DFT results

monoclinic HfO2 (P21/c), scandium–silicon complex (Sc_Hf–Si_Hf)
functional: PBE0
remark: the host may rearrange around Sc_Hf–Si_Hf(+1)
binding energy E_b (energy cost of separating the pair) for (Sc_Hf-Si_Hf)⁺¹ formed from Sc_Hf⁰ + Si_Hf⁺¹: 0.49 eV